First-principles data

- CsCl-type nickel monosilicide: r²SCAN permittivity at 633 nm (ε1) -16, permittivity at 633 nm (ε2) 21